Formula	Symmetry	Case	Theory	Remark	Result
indium gallium zinc oxide	P2/m, no. 10	defect pair of Al replacing Zn and the Zn vacancy, an ordered alloy	DFT-r2SCAN	the host may rearrange around Al_Zn–v_Zn(+2); a lower state of Al_Zn–v_Zn(+2) may be missing	metastable (+2/+1) charge transition level above the VBM 0.07 eV
beta-gallia	C2/m, no. 12	defect pair of C replacing O and Zr replacing Ga	DFT-HSE06	-	metastable (+3/+2) charge transition level above the VBM 1.91 eV; metastable (+3/+2) charge transition level below the CBM 2.28 eV; metastable (+2/+1) charge transition level above the VBM 1.94 eV; metastable (+2/+1) charge transition level below the CBM 2.25 eV; metastable (+1/0) charge transition level above the VBM 3.46 eV; metastable (+1/0) charge transition level below the CBM 0.72 eV
beta-trisilicon tetranitride	-	defect pair of O replacing N and antisite Si on the N sublattice	DFT-HSE06	some electrons of O_N–Si_N(-4) may be the host's own; O_N–Si_N(-4) may not be converged	metastable (-3/-4) charge transition level above the VBM 5.02 eV; metastable (-3/-4) charge transition level below the CBM 0.75 eV
A-lanthanum(III) oxide	-	defect pair of Y replacing La and the O self-interstitial	DFT-HSE06	-	metastable (-1/-2) charge transition level above the VBM 1.62 eV; metastable (-1/-2) charge transition level below the CBM 3.69 eV